According to DFT-r2SCAN, MgZnGa2 [P4/mmm] has an electrons per atom (filled shells, Zn 3d) of 10, a band centre from the Fermi level (filled shells, Zn 3d) of -7.77 eV, an electrons per atom (filled shells, Ga 4s) of 1.4, a band centre from the Fermi level (filled shells, Ga 4s) of -6.15 eV, an electrons per atom (filled shells, Ga 4p) of 2.7 and a band centre from the Fermi level (filled shells, Ga 4p) of -3.74 eV.
At the DFT-r2SCAN level, tetragonal ZnBaF$_4$ [I4$_1$/a, No. 88] shows an electrons per atom (filled shells, Ba 5p) of 5.9, a band centre from the valence band top (filled shells, Ba 5p) of -8.59 eV, an electrons per atom (filled shells, Zn 3d) of 9.9, a band centre from the valence band top (filled shells, Zn 3d) of -2.47 eV, an electrons per atom (filled shells, F 2p) of 5.8 and a band centre from the valence band top (filled shells, F 2p) of -1.60 eV.
At the DFT-r2SCAN level, Ba2Au15In2 [R-3m] shows an electrons per atom (filled shells, In 5p) of 2.2 and a band centre from the Fermi level (filled shells, In 5p) of -3.85 eV.
According to DFT-r2SCAN, tetragonal Cu$_2$EuBaS$_2$F$_2$ [P4mm, No. 99] has an electrons per atom (filled shells, Ba 5p) of 5.9, a band centre from the valence band top (filled shells, Ba 5p) of -14.46 eV, an electrons per atom (filled shells, Eu 5d) of 0.9, a band centre from the valence band top (filled shells, Eu 5d) of -5.91 eV, an electrons per atom (filled shells, Eu 4f) of 7.0 and a band centre from the valence band top (filled shells, Eu 4f) of -0.13 eV.
At the r2SCAN+rVV10 level, orthorhombic PuMgCsS$_3$ [Cmcm, No. 63] shows an electrons per atom (filled shells, Cs 5p) of 6.0, a band centre from the valence band top (filled shells, Cs 5p) of -8.71 eV, an electrons per atom (filled shells, Pu 6d) of 2.1, an electrons per atom (filled shells, Pu 5f) of 5.3, a band centre from the valence band top (filled shells, Pu 5f) of -0.53 eV and an electrons per atom (filled shells, S 3p) of 4.9.
According to r2SCAN+rVV10, triclinic C$_{11}$H$_9$CuIN$_3$O [P-1, No. 2] has an electrons per atom (filled shells, Cu 3d) of 9.8, a band centre from the valence band top (filled shells, Cu 3d) of -1.11 eV, an electrons per atom (filled shells, C 2p) of 2.5, a band centre from the valence band top (filled shells, C 2p) of -6.22 eV, an electrons per atom (filled shells, O 2p) of 4.4 and a band centre from the valence band top (filled shells, O 2p) of -6.23 eV.
According to r2SCAN+rVV10, C10H18Cl2N2O4Zn [C2/c] has an electrons per atom (filled shells, N 2p) of 3.6, a band centre from the valence band top (filled shells, N 2p) of -6.61 eV, an electrons per atom (filled shells, H 1s) of 0.7, a band centre from the valence band top (filled shells, H 1s) of -4.99 eV, an electrons per atom (filled shells, Zn 3d) of 10 and a band centre from the valence band top (filled shells, Zn 3d) of -4.35 eV.
According to r2SCAN+rVV10, triclinic C$_{10}$H$_{11}$BrN$_4$ [P-1, No. 2] has an electrons per atom (filled shells, C 2p) of 2.8, a band centre from the valence band top (filled shells, C 2p) of -4.92 eV, an electrons per atom (filled shells, H 1s) of 0.7, a band centre from the valence band top (filled shells, H 1s) of -5.57 eV, an electrons per atom (filled shells, N 2p) of 3.2 and a band centre from the valence band top (filled shells, N 2p) of -3.98 eV.
At the DFT-r2SCAN level, rhombohedral Ir$_3$MgB [R-3m, No. 166] shows an electrons per atom (filled shells, Ir 5d) of 8.0, a band centre from the Fermi level (filled shells, Ir 5d) of -3.18 eV, an electrons per atom (filled shells, B 2p) of 2.6 and a band centre from the Fermi level (filled shells, B 2p) of -5.18 eV.
According to DFT-r2SCAN, CsHgInF6 [Imma] has an electrons per atom (filled shells, In 5p) of 0.5, a band centre from the valence band top (filled shells, In 5p) of -3.71 eV, an electrons per atom (filled shells, F 2p) of 5.6 and a band centre from the valence band top (filled shells, F 2p) of -2.56 eV.
According to DFT-r2SCAN, hexagonal TlAgGd [P-6m2, No. 187] has an electrons per atom (filled shells, Gd 5d) of 2.1, a band centre from the Fermi level (filled shells, Gd 5d) of -2.07 eV, an electrons per atom (filled shells, Gd 4f) of 7.0, a band centre from the Fermi level (filled shells, Gd 4f) of -5.82 eV, an electrons per atom (filled shells, Ag 4d) of 9.8 and a band centre from the Fermi level (filled shells, Ag 4d) of -4.98 eV.
At the r2SCAN+rVV10 level, monoclinic IrTa$_2$Se$_6$ [C2/m, No. 12] shows an electrons per atom (filled shells, Ir 5d) of 7.7, a band centre from the Fermi level (filled shells, Ir 5d) of -4.29 eV, an electrons per atom (filled shells, Ta 5d) of 3.8, an electrons per atom (filled shells, Se 4p) of 4.3 and a band centre from the Fermi level (filled shells, Se 4p) of -4.22 eV.
According to r2SCAN+rVV10, ordered Rb1.5K0.5AuAs [Pm] has an electrons per atom (filled shells, Rb 4p) of 6.0, a band centre from the valence band top (filled shells, Rb 4p) of -12.18 eV, an electrons per atom (filled shells, K 3p) of 6.0, a band centre from the valence band top (filled shells, K 3p) of -15.01 eV, an electrons per atom (filled shells, Au 5d) of 9.7 and a band centre from the valence band top (filled shells, Au 5d) of -3.83 eV.
At the r2SCAN+U level, rhombohedral Ba$_3$CrB$_3$O$_9$ [R-3, No. 148] shows an electrons per atom (filled shells, O 2p) of 5.1 and a band centre from the valence band top (filled shells, O 2p) of -3.03 eV.
At the r2SCAN+rVV10 level, monoclinic Bi$_4$Sb$_3$Te [Pm, No. 6] shows an electrons per atom (filled shells, Bi 6s) of 1.9, a band centre from the Fermi level (filled shells, Bi 6s) of -11.28 eV, an electrons per atom (filled shells, Bi 6p) of 2.9, a band centre from the Fermi level (filled shells, Bi 6p) of -3.46 eV, an electrons per atom (filled shells, Sb 5s) of 1.8 and a band centre from the Fermi level (filled shells, Sb 5s) of -9.36 eV.
According to DFT-r2SCAN, Ba2Mn3Sb2O2 [I4/mmm] has an electrons per atom (filled shells, Sb 5p) of 4.5, a band centre from the Fermi level (filled shells, Sb 5p) of -3.19 eV, an electrons per atom (filled shells, O 2p) of 5.3 and a band centre from the Fermi level (filled shells, O 2p) of -4.22 eV.
At the DFT-r2SCAN level, orthorhombic Al$_4$NiMnY$_2$ [Amm2, No. 38] shows an electrons per atom (filled shells, Y 4d) of 2.2, a band centre from the Fermi level (filled shells, Y 4d) of -2.12 eV, an electrons per atom (filled shells, Mn 3d) of 5.7, a band centre from the Fermi level (filled shells, Mn 3d) of -2.85 eV, an electrons per atom (filled shells, Ni 3d) of 8.9 and a band centre from the Fermi level (filled shells, Ni 3d) of -2.08 eV.
According to DFT-r2SCAN, orthorhombic AlRu$_2$Y$_6$ [Immm, No. 71] has an electrons per atom (filled shells, Y 4d) of 2.0, a band centre from the Fermi level (filled shells, Y 4d) of -1.57 eV, an electrons per atom (filled shells, Ru 4d) of 7.6, a band centre from the Fermi level (filled shells, Ru 4d) of -1.98 eV, an electrons per atom (filled shells, Al 3p) of 2.5 and a band centre from the Fermi level (filled shells, Al 3p) of -1.65 eV.
At the r2SCAN+rVV10 level, EuInCl3 [Cmcm] shows an electrons per atom (filled shells, In 5p) of 0.6, a band centre from the valence band top (filled shells, In 5p) of -5.72 eV, an electrons per atom (filled shells, Cl 3p) of 5.4 and a band centre from the valence band top (filled shells, Cl 3p) of -5.32 eV.
According to DFT-r2SCAN, rhombohedral GaCu$_6$Ba$_2$Si [R-3m, No. 166] has an electrons per atom (filled shells, Ba 5p) of 6.0, a band centre from the Fermi level (filled shells, Ba 5p) of -13.76 eV, an electrons per atom (filled shells, Cu 3d) of 9.8, a band centre from the Fermi level (filled shells, Cu 3d) of -3.13 eV, an electrons per atom (filled shells, Ga 4s) of 1.5 and a band centre from the Fermi level (filled shells, Ga 4s) of -6.60 eV.
At the DFT-r2SCAN level, tetragonal Pt$_3$CoFe$_4$ [I4/mmm, No. 139] shows an electrons per atom (filled shells, Fe 3d) of 6.5, a band centre from the Fermi level (filled shells, Fe 3d) of -3.39 eV, an electrons per atom (filled shells, Co 3d) of 7.8, a band centre from the Fermi level (filled shells, Co 3d) of -2.37 eV, an electrons per atom (filled shells, Pt 5d) of 9.0 and a band centre from the Fermi level (filled shells, Pt 5d) of -3.95 eV.
According to r2SCAN+U, monoclinic WVZn$_2$O$_6$ [P2$_1$/c, No. 14] has an electrons per atom (filled shells, O 2p) of 5.1 and a band centre from the valence band top (filled shells, O 2p) of -4.55 eV.
At the DFT-r2SCAN level, Mg8Zn2Al [Immm] shows an electrons per atom (filled shells, Zn 3d) of 10, a band centre from the Fermi level (filled shells, Zn 3d) of -7.57 eV, an electrons per atom (filled shells, Al 3p) of 3.8 and a band centre from the Fermi level (filled shells, Al 3p) of -2.56 eV.
According to DFT-r2SCAN, hexagonal close-packed Ir has an electrons per atom (filled shells, Ir 5d) of 7.8 and a band centre from the Fermi level (filled shells, Ir 5d) of -4.14 eV.
At the r2SCAN+rVV10 level, C3H8CaNO7P [P2_1] shows an electrons per atom (filled shells, N 2p) of 3.9, a band centre from the valence band top (filled shells, N 2p) of -7.00 eV, an electrons per atom (filled shells, H 1s) of 0.5 and a band centre from the valence band top (filled shells, H 1s) of -5.93 eV.
According to DFT-r2SCAN, tetragonal TiSc$_4$Sb$_5$ [I4/mmm, No. 139] has an electrons per atom (filled shells, Sb 5p) of 4.0 and a band centre from the Fermi level (filled shells, Sb 5p) of -2.75 eV.
At the DFT-r2SCAN level, orthorhombic V$_{12}$Ge$_3$Si [Pmmm, No. 47] shows an electrons per atom (filled shells, V 3d) of 4.0, a band centre from the Fermi level (filled shells, V 3d) of -1.50 eV, an electrons per atom (filled shells, Ge 4s) of 1.3, a band centre from the Fermi level (filled shells, Ge 4s) of -9.61 eV, an electrons per atom (filled shells, Ge 4p) of 3.3 and a band centre from the Fermi level (filled shells, Ge 4p) of -3.61 eV.
At the DFT-r2SCAN level, cubic Pt$_{12}$MgB$_4$ [Im-3, No. 204] shows an electrons per atom (filled shells, Pt 5d) of 9.0, a band centre from the Fermi level (filled shells, Pt 5d) of -3.21 eV, an electrons per atom (filled shells, B 2p) of 2.6 and a band centre from the Fermi level (filled shells, B 2p) of -5.56 eV.
At the DFT-r2SCAN level, K2PuPd3H12 [R-3m] shows an electrons per atom (filled shells, K 3p) of 6.0, a band centre from the Fermi level (filled shells, K 3p) of -14.93 eV, an electrons per atom (filled shells, Pu 6d) of 2.3, a band centre from the Fermi level (filled shells, Pu 6d) of -4.36 eV, an electrons per atom (filled shells, Pu 5f) of 5.3 and a band centre from the Fermi level (filled shells, Pu 5f) of -1.16 eV.
According to DFT-r2SCAN, monoclinic CoHC$_5$O$_4$ [C2/m, No. 12] has an electrons per atom (filled shells, O 2p) of 4.7 and a band centre from the valence band top (filled shells, O 2p) of -4.94 eV.
At the r2SCAN+rVV10 level, K2PaPuSe4 [P2/m] shows an electrons per atom (filled shells, Pu 5f) of 5.5, a band centre from the Fermi level (filled shells, Pu 5f) of -0.91 eV, an electrons per atom (filled shells, Se 4p) of 4.7 and a band centre from the Fermi level (filled shells, Se 4p) of -3.67 eV.
According to r2SCAN+U, Fe3(P2O7)2 [P1] has an electrons per atom (filled shells, Fe 3d) of 5.8, a band centre from the valence band top (filled shells, Fe 3d) of -6.08 eV, an electrons per atom (filled shells, P 3p) of 1.0, a band centre from the valence band top (filled shells, P 3p) of -6.94 eV, an electrons per atom (filled shells, O 2p) of 5.0 and a band centre from the valence band top (filled shells, O 2p) of -4.66 eV.